Calculated properties

Cr5Ge3 [I4/mcm] by rVV10 => conventional cell volume (32 atoms) 417.6 Å³, volume per atom 13.05 Å³
Hf4InC2S [P-6m2] by r²SCAN => conventional cell volume 129.8 Å³, number of atoms in the cell 8
PdPbS2Te [C2/m] by rev-vdW-DF2 => cell volume 561.3 Å³, number of formula units Z 4
Sc3InN4 [Pm-3m] by GGA-PBE => unit-cell volume 95.20 Å³, number of atoms in the cell 8
K3NaW2Tc2O12 [R-3m] by r2SCAN+rVV10 => volume of the conventional unit cell (hexagonal axes) 715.2 Å³, number of formula units Z 3
ZrFe4Zn8 [I4/mmm] by r²SCAN => unit-cell volume 366.6 Å³, number of atoms in the cell 26
Rb2ZrBr5Cl [I4mm] by HSE => cell volume (Z = 2) 635.3 Å³
Ag [Fm-3m] by LDA => cell volume (4 atoms) 64.22 Å³
HfPd5Si [P4/mmm] by r²SCAN => conventional cell volume (7 atoms) 108.8 Å³
WPtS4 [C2/m] by PBE+D3(BJ) => volume of the unit cell 218.9 Å³, number of formula units Z 2
BaCaRu2O6 [Amm2] by SevenNet-0 (machine-learned potential) => unit cell volume (20 atoms) 257.6 Å³
MgB2C2 [Cmce] by r2SCAN+rVV10 => conventional cell volume 756.8 Å³, number of formula units Z 16
Hf2ZnNi3Al2 [P-4m2] by GGA-PBEsol => cell volume (Z = 1) 112.8 Å³
Ag2Ga2GeO6 [C2/m] by GGA-PBEsol => unit cell volume 278.6 Å³, number of formula units Z 2
Li2CaI4 [C2/m] by HSE => volume of the conventional unit cell 524.1 Å³, number of atoms in the cell 14, volume per atom 37.44 Å³
OsRh3B8 [Amm2] by SevenNet-l3i5 (machine-learned potential) => cell volume V 222.0 Å³, number of formula units Z 2
PbCdTe2 [P3m1] by MACE-MPA-0 (machine-learned potential) => cell volume 170.0 Å³, number of atoms in the cell 4, volume per atom 42.49 Å³
CsKAcBiTe4 [P2/m] by HSE => unit cell volume 339.0 Å³, number of atoms in the cell 8
BaSn2F6 [Immm] by r²SCAN => unit cell volume (18 atoms) 317.0 Å³
HfTi2SiO8 [Cmmm] by r²SCAN => unit-cell volume 245.2 Å³, number of formula units Z 2
SnZn3Se2Te2 [Amm2] by GGA-PBEsol => unit cell volume 426.5 Å³, number of atoms in the cell 16
HfTeS [Cm] by r2SCAN+rVV10 => unit cell volume (18 atoms) 496.1 Å³, volume per atom 27.56 Å³
Cs2CuNbSe4 [Fddd] by AM05 => cell volume V 2198 Å³, number of atoms in the cell 64, volume per atom 34.35 Å³
B1 FeO by LDA => cell volume 73.67 Å³, number of formula units Z 4